First-principles data

compound & symmetry & system & method & result \\
\hline
Hf$_2$CoNi & Fm$\bar{3}$m, cubic & - & r²SCAN & interband ε2 (3 eV) 12; interband ε2 (5 eV) 11 \\
CrH16C8O2Br2 & P-1 & (001) surface, ending in half a plane of H over half a plane of H and C & r²SCAN+rVV10 & surface energy 0.13 J/m2 \\